DFT results

compound & space group & method & remark & result \\
\hline
HfTiV2O8 & C222 & PBE & another spin order may be lower & total spin moment per formula unit 1.99 μB \\
IrCo2Ni2Al5 & R3m & r2SCAN & another spin order may be lower & magnetic moment per formula unit 2.46 μB \\
YRhGa3Ge & Cmcm, #63 & r2SCAN & - & total spin moment 0.00 μB per formula unit \\
YVI5 & P-3 & r2SCAN+U+rVV10 & the magnetic order is undecided & net moment m per formula unit 3.00 μ_B \\
Th2Ge & I4/mcm, #140 & r2SCAN & - & magnetic moment per formula unit 0.00 μB \\
SrEuSiGe3 & Imm2, #44 & PBEsol & another spin order may be lower & net moment per formula unit 6.78 μB \\
InAlO & P21/c, #14 & r2SCAN & - & net moment m per formula unit 0.00 μ_B \\
BaYGaTe4 & Pnma & r2SCAN & - & net moment 0.00 μB/formula unit \\
SrCaCoMoO6 & I-4, #82 & HSE06 & another spin order may be lower & total spin moment 3.0 μB per formula unit \\
Sr(SH)I & P63mc, #186 & HSE06+D3 & - & total spin moment per formula unit 0.00 μB \\
MoRe2Al6 & C222, #21 & r2SCAN & - & magnetic moment 0.00 μB/formula unit \\
Li9Pt2Ir8Te20 & P-3m1, #164 & r2SCAN+rVV10 & - & total magnetic moment per formula unit 0.00 μB \\
CrCo3Te4Br4 & P1, #1 & r2SCAN+rVV10 & doubtful; another spin order may be lower & magnetic moment 3.0 μB/formula unit \\
ZrGe3 & Cmcm & r2SCAN & - & total spin moment 0.00 μB per formula unit \\
Fe3Sb & Pm-3n, #223 & r2SCAN & - & net magnetic moment 7.9 μB per formula unit \\
K5As4 & P-1, #2 & r2SCAN+rVV10 & the magnetic order is undecided & magnetic moment per formula unit 0.32 μB \\
L10 FePd & P4/mmm & PBE & - & total moment μ_tot 3.23 μB per formula unit \\
BaLaFeBiO6 & Cm & r2SCAN & - & magnetic moment 4.10 μB/formula unit \\
VPb2Br6 & C2/m, #12 & r2SCAN & another spin order may be lower & magnetic moment 3.00 μB per formula unit \\
SrAg6Sn2 & P4/mmm, #123 & r2SCAN & - & magnetic moment 0.00 μB per formula unit \\
Be15SnSi16As32 & I-4, #82 & r2SCANh & - & total magnetic moment per formula unit 0.00 μB \\
MnPdPtO6 & P312, #149 & revPBE0 & another spin order may be lower & magnetic moment per formula unit 3.00 μB \\
lead niobate & C2/c, #15 & r2SCAN & - & magnetic moment per formula unit 0.00 μB \\
NbVBr6 & R-3 & r2SCAN+U & - & total spin moment 0.00 μB/formula unit \\
phosphoryl nitride & I-4m2, #119 & r2SCAN & - & total spin moment 0.00 μB per formula unit \\
Hf2CuSb3 & P-4m2, #115 & r2SCAN & - & total moment μ_tot 0.00 μB per formula unit \\
NbWCr4 & F-43m, #216 & r2SCAN & - & magnetic moment 0.91 μB/formula unit \\
Y3Zr2N4 & C2/m, #12 & r2SCAN & - & magnetic moment per formula unit 0.00 μB \\
delafossite CuFeO2 & R-3m & HSE06 & - & net moment per formula unit 5.0 μB \\
BaMnSi2O6 & P21, #4 & r2SCAN+U & - & total magnetic moment 0.00 μB/formula unit \\
Cr3Co7Ga6 & P-4m2, #115 & r2SCAN & - & net moment per formula unit 4.55 μB \\
TaW2S6 & Cm & optB88-vdW & - & magnetic moment per formula unit 0.00 μB \\